Formula & Symmetry & Functional & Result \\
\hline
Na$_8$O$_{10}$P$_2$ & No. 5 & PBEsol & unit cell volume (Z = 2) 542.0 Å³ \\
Y$_3$La & No. 63 & PBEsol & unit cell volume 515.7 Å³; number of formula units Z 4 \\
Hg2PF & R3m & PBEsol & unit cell volume (hexagonal axes, Z = 3) 277.3 Å³ \\
ZrNb2Si2 & P4/mbm & HSE06 & volume of the conventional unit cell (10 atoms) 164.8 Å³ \\
Gd3O2Cl5 & P21/m & r2SCAN+rVV10 & unit cell volume (20 atoms) 393.0 Å³ \\
Os$_2$RbO$_8$ & No. 2 & r2SCAN+rVV10 & volume of the unit cell 178.4 Å³; number of formula units Z 1; volume per atom 16.22 Å³ \\
NiTiGe & No. 62 & PBEsol & unit cell volume (Z = 4) 162.2 Å³ \\
Hg$_3$Se$_2$Cl$_2$ & No. 199 & r2SCAN+rVV10 & volume of the unit cell (28 atoms) 743.1 Å³ \\
Lu$_2$SbTe & No. 166 & r2SCAN+rVV10 & cell volume (hexagonal axes, Z = 3) 328.2 Å³ \\
filled skutterudite Fe$_4$CaSb$_{12}$ & - & PBE0 & unit-cell volume 790.5 Å³; number of formula units Z 2 \\
BaNaAs & No. 189 & PBE & volume of the unit cell (9 atoms) 276.4 Å³ \\
CoLi$_5$N$_3$ & No. 12 & r2SCAN & cell volume (36 atoms) 323.6 Å³ \\
Cd$_3$Zn$_3$Ru & No. 12 & PBEsol & volume of the unit cell (14 atoms) 244.2 Å³ \\
AuAgY$_2$O$_4$ & No. 187 & r2SCAN & cell volume V (Z = 1) 131.9 Å³; volume per atom 16.49 Å³ \\
TiNbAl & P63/mmc & TM & unit cell volume (Z = 2) 99.20 Å³ \\
SnGe & F-43m & PBEsol & volume of the conventional unit cell (8 atoms) 228.0 Å³; volume per atom 28.50 Å³ \\